Computed values

formula & symmetry & system & method & ε(0/+) − E$_{v}$ [eV] & E$_{c}$ − ε(0/+) [eV] \\
\hline
Ag2HgSnTe3S & Cm & Sb_Sn & r²SCAN+rVV10 with HSE06 band edges & 0.35 & 0.20 \\